DFT results

Calculations on BiRuO4 (C2/c) (at 600 K) with DFT-r2SCAN yield an a-axis κ$_{ph}$ within one 100 nm crystallite of 2.5 W/(m·K), a b-axis lattice thermal conductivity of a single 100 nm grain of 1.9 W/(m·K) and a κ$_{L}$ ∥ c (within one 100 nm grain) of 2.8 W/(m·K).
With DFT-r2SCAN, we obtain for HfCaSi$_{2}$O$_{7}$ (C2) (at 300 kelvin) an a-axis κ$_{ph}$ within one 100 nm crystallite of 2.4 W/(m·K), a b-axis lattice thermal conductivity of a single 100 nm grain of 1.9 W/(m·K) and a κ$_{L}$ ∥ c (within one 100 nm grain) of 2.8 W/(m·K).